| Crystal | Space group | Functional | States at the Fermi level [per eV per atom] |
|---|---|---|---|
| tetragonal SrMg4In15 | P4/mmm, No. 123 | r2SCAN | 0.39 |
| IrPtIn2 | P4/mmm | r2SCAN | 0.23 |
| tetragonal Mg5Zr3 | P4/mmm, No. 123 | r2SCAN | 0.48 |
| rhombohedral Fe3Ti(PO4)6 | R3, No. 146 | r²SCAN+U | 0.25 |
| Zr4FeIr | I422 | r2SCAN | 0.77 |
| Rh5Sn | Cmmm | r2SCAN | 1.13 |
| orthorhombic BaPdCuAl5 | Imm2, No. 44 | r2SCAN | 0.29 |
| monoclinic Y8IrIn2 | C2/m, No. 12 | r2SCAN | 0.75 |